DFT results

When orthorhombic SiAsCl (space group Pmn21) is calculated with rev-vdW-DF2, the volume of the conventional unit cell (12 atoms) is 290.8 Å³.
We ran PBEsol on trigonal Ga3Sc2AlN6 (space group P31m) and found that its unit-cell volume (12 atoms) is 145.1 Å³.
When orthorhombic InCu3O2 (space group Cmme) is calculated with MACE-MPA-0 (machine-learned potential), the unit cell volume (Z = 4) is 378.6 Å³.
We ran PET-OMat-S (machine-learned potential) on K2Se (space group Fdd2) and found that its volume of the conventional unit cell is 895.0 Å³ and its number of atoms in the cell is 24.
We ran PET-OMAD-S (machine-learned potential) on tetragonal SrRuSi3 (space group I4mm) and found that its cell volume V is 177.5 Å³ and its number of formula units Z is 2.
When monoclinic WNb2C3 (space group Cm) is calculated with PBEsol, the volume of the conventional unit cell (Z = 2) is 131.6 Å³ and the volume per atom is 10.96 Å³.
When orthorhombic BaPd2AsSb (space group Fmmm) is calculated with r2SCAN, the cell volume (Z = 8) is 921.5 Å³.
We ran r²SCAN+D3(BJ) on KLuSe2 (space group P-3m1) and found that its unit-cell volume (Z = 1) is 110.5 Å³.
When orthorhombic disilver sulfide (space group Cmcm) is calculated with HSE06, the unit-cell volume (12 atoms) is 268.7 Å³.
When α-chromium(IV) fluoride is calculated with r²SCAN+U+rVV10, the cell volume (20 atoms) is 238.0 Å³.
We ran r2SCAN on tetragonal SrAg2SiS4 (space group I-42m) and found that its unit cell volume (16 atoms) is 351.2 Å³.
We ran r2SCAN on SnSiO4 (space group P21) and found that its unit-cell volume is 280.3 Å³ and its number of formula units Z is 4.